{"compound": "KAu(IO3)4", "space_group": "P1", "method": "DFT (r2SCAN)", "magnetic moment per formula unit [μB]": 0.00}
{"compound": "PrNiBi", "space_group": "F-43m", "method": "r²SCAN+rVV10", "remark": "4f moments left out", "magnetic moment [μB per formula unit]": 0.00}
{"compound": "Si3ON3H", "space_group": "P2_1", "method": "DFT (r2SCAN)", "total spin moment [μB/formula unit]": 0.00}
{"compound": "CuPt3Mn", "space_group": "Cmcm", "method": "DFT (r2SCAN)", "remark": "not the ground state", "magnetic moment per formula unit [μB]": 4.50}
{"compound": "MoCsF4", "space_group": "P1", "method": "DFT (r2SCAN)", "net moment [μB/formula unit]": 0.00}
{"compound": "half-Heusler MnIrSb", "method": "DFT-PBEsol", "magnetic moment [μB/formula unit]": 3.01}
{"compound": "CrSeS", "space_group": "Imma", "method": "DFT (r2SCAN)", "magnetic moment [μB per formula unit]": 2.2}
{"compound": "Pd3Ni2Co4", "space_group": "Immm", "method": "DFT-PBEsol", "remark": "another spin order may be lower", "magnetic moment [μB/formula unit]": 9.39}
{"compound": "spinel Cr2ZnS4", "method": "DFT-PBEsol", "net magnetic moment [μB/formula unit]": 5.98}
{"compound": "AlMn3Ta2", "space_group": "P6_3/mmc", "method": "DFT (r2SCAN)", "net moment [μB/formula unit]": 0.00}
{"compound": "HfLuRbO4", "space_group": "Pmc2_1", "method": "HSEsol", "net magnetic moment per formula unit [μB]": 0.00}
{"compound": "Zr2SrBaO6", "space_group": "P4/mmm", "method": "r²SCANh", "net moment [μB per formula unit]": 0.00}